Simulation summary

α-Ga2O3 (space group R-3c), S_{O} defect, in the growth that favours it most
functional: r²SCAN with HSE06 band edges
remark: further charges may be stable
formation energy E_f of the defect with charge +4 for a Fermi level at the top of the valence band: -3.34 eV
formation energy E_f of the defect with charge +3 for a Fermi level at the top of the valence band: -1.55 eV
formation energy E_f of the defect with charge +1 for a Fermi level at the top of the valence band: 1.27 eV
formation energy E_f of the defect with charge 0 for a Fermi level at the top of the valence band: 2.71 eV

LaAl7 (space group Fm-3m)
functional: DFT (r2SCAN)
lightness in the CIE L*a*b* color space: 89
CIELAB a* (+ red, − green): -2
b*: -4
CIELAB chroma: 4